At the DFT-r2SCAN level, TiVC in I-42d, #122 shows a NN V–C separation of 2.01 Å and a NN Ti–C separation of 2.09 Å. According to r2SCAN+rVV10, Y3AsSe6 in Cmc2_1, #36 has an energy above hull (E_hull) of 70 meV atom⁻¹, a cohesive energy of 4.84 eV atom⁻¹ and a density of 5.20 g/cm3. At the r2SCAN+rVV10 level, non-crystalline In22.8Ga13.2Al4O60 (remark: a learned potential made the glass; this method failed its lab check; its conductivities tend to be low) shows a κ_AF(300 K) of 0.783 W/(m·K) and a heat diffusivity at 300 K of 0.314 mm²/s. According to DFT-r2SCAN, YRu2RhC in P4/mmm has an atomic volume of 14.2 Å³/atom. According to DFT-r2SCAN, Mg4HfPd15 in P4/mmm has a Re(ε) at 633 nm of 2.2 and an imaginary dielectric function ε_2(633 nm) of 20. At the r2SCAN with spin–orbit coupling level, FePd3Cu2 in Cmmm, #65 shows a spin-only magnetisation of 0.59 T. At the DFT-r2SCAN level, SrZrSi2O7 in P2_1/c, #14 shows a m_h* along c of 3.1 mₑ and a hole effective mass along the b axis of 5.9 mₑ. According to DFT-r2SCAN, Ba2Pd2Al3 in C2/m has a Ba 5p orbital occupancy per atom of 6.0, a barycentre of the filled part of the Ba 5p band referenced to the Fermi energy of -14.01 eV, a Pd 4d orbital occupancy per atom of 9.4, a barycentre of the filled part of the Pd 4d band referenced to the Fermi energy of -3.44 eV, an Al 3p orbital occupancy per atom of 2.5 and a barycentre of the filled part of the Al 3p band referenced to the Fermi energy of -2.50 eV. According to r2SCAN+rVV10, CsYZnSe3 in Cmcm, #63 has a heat of formation of -1.67 eV atom⁻¹. At the DFT-r2SCAN level, the (10-10) facet of ZrPtAl in P-62m, #189 (terminated by Zr over Pt) shows a surface formation energy of 2.08 J m-2. According to DFT-r2SCAN, Sr12GdBi10Cu12ScS36 in Pm, #6 has a bulk modulus of 51 GPa. At the DFT-r2SCAN level, SrScAsO in Pmc2_1, #26 shows a spontaneous polarisation of 32.1 μC cm⁻², a ferroelectric switching barrier (upper bound) of 22.8 meV atom⁻¹, a polar double-well depth (upper bound) of -7.7 meV atom⁻¹, an upper limit on the intrinsic ferroelectric switching field E_sw of 15.3 MV/cm and an energy of the nonpolar reference structure relative to the polar phase of -7.7 meV atom⁻¹. According to DFT-HSE06, Au2Am(SO4)4 in C2/m, #12 has a calculated energy band gap of 1.93 eV. According to DFT-r2SCAN, ScHfGe2 in Amm2, #38 has a N(E_F) of 0.34 per eV per atom. According to DFT-r2SCAN, Hf2Ta2Al3 in P6/mmm has a heat of formation of -0.41 eV atom⁻¹. According to r2SCAN+rVV10 shifted to the HSE06 gap, Na2InSn2Cl7 in Imm2 has a calculated optical absorption onset relative to E_g of 0.00 eV, an E_onset (direct absorption, α = 10/μm) of 3.18 eV, a direct-transition absorption coefficient α(589 nm) of 0.00 per μm and a maximum theoretical PV efficiency for a 0.5-micrometer-thick absorber (direct absorption only) of 9.0 %. According to DFT-r2SCAN, Y2MnIr4Si3 in P-4m2 has a NN Ir–Si separation of 2.36 Å, a NN Mn–Ir separation of 2.45 Å and a NN Y–Ir separation of 3.12 Å. According to DFT-r2SCAN, YBi2InO6 in P21/c has an rms vibrational amplitude of yttrium along a single axis at T = 298 K of 0.072 Å, an rms vibrational amplitude of bismuth along a single axis at T = 298 K of 0.081 Å, an rms vibrational amplitude of indium along a single axis at T = 298 K of 0.067 Å and an rms vibrational amplitude of oxygen along a single axis at T = 298 K of 0.095 Å. According to DFT-r2SCAN, Au5Zn2Ga2 in C2/m, #12 has a CIELAB lightness L* of 87, an a* coordinate in CIELAB color space of 0.00, a CIE b* of 1 and a chroma in the CIE L*a*b* colour space of 1. At the rev-vdW-DF2 level, 4Hc-TaSe2 shows a lattice parameter a of 3.449 Å, a cell length c of 25.56 Å, a density of 8.548 g/cm3 and a mean distance to the closest neighbouring atom of 2.606 Å. In the lab, it shows a = 3.436, c = 25.532 Å (4H(c)). In the lab, TaSe2 (2H, P63/mmc) shows a density of 8.669 g/cm³. At the DFT-r2SCAN level, ThCr2Si2-type SrPd2Sb2 in I4/mmm, #139 shows a modulus of the palladium nuclear quadrupole coupling e²Qq/h of 13.4 MHz, a Pd NQR frequency ν_NQR (highest line) of 4.03 MHz, a main component V_zz of the EFG tensor at Sb of 19.2 ×10²¹ V/m², an EFG asymmetry parameter η at the Sb site of 0.00, a modulus of the antimony nuclear quadrupole coupling e²Qq/h of 253 MHz and a Sb NQR frequency ν_NQR (highest line) of 75.8 MHz. According to r2SCAN+rVV10, a P-4m2 AlInP2(100) [zincblende (110)]/I4/mmm Ba2ZrO4(001) junction has an interfacial work of separation of 0.81 J m-2, a shortest interatomic distance across the interface of 1.73 Å and an interface dipole potential of 2.64 eV. According to DFT-r2SCAN, Sr2NF in I4_1/amd, #141 has an effective mass of conduction electrons within the a–b plane of 0.39 mₑ and an effective mass of electrons along the crystallographic c axis of 0.26 mₑ. At the r2SCAN+rVV10 shifted to the HSE06 gap level, Fr2NaAlP2 in Ibam shows a refractive index in the long-wavelength limit of 2.56, a high-frequency relative permittivity of 6.57, a real refractive index (589 nm) of 2.96, a static electronic birefringence of 0.077, a birefringence (λ = 589 nm) of 0.167 and an E_onset (direct absorption, α = 1/μm) of 2.22 eV.